{"compound": "hexagonal Ca3Ge4", "space_group": "P63/m, no. 176", "system": "Ga_Ge, Wyckoff site 6h, x = 0.37, y = 0.06, z = 0.25, growth conditions giving the lowest defect formation energy", "method": "r2SCAN with HSE06 band edges", "defect formation energy of the +1 charge state for EF at the valence band edge [eV]": 0.50, "defect formation energy of the 0 charge state for EF at the valence band edge [eV]": 0.40, "defect formation energy of the -1 charge state for EF at the valence band edge [eV]": 0.73}
{"compound": "monoclinic MgZn3O4", "space_group": "Cm, no. 8", "system": "O_i, at the chemical potential limit most favorable to the defect", "method": "r2SCAN with HSE06 band edges", "remark": "further charges may be stable", "defect formation energy of the 0 charge state for EF at the valence band edge [eV]": 2.65, "defect formation energy of the -1 charge state for EF at the valence band edge [eV]": 5.49, "defect formation energy of the -2 charge state for EF at the valence band edge [eV]": 8.04}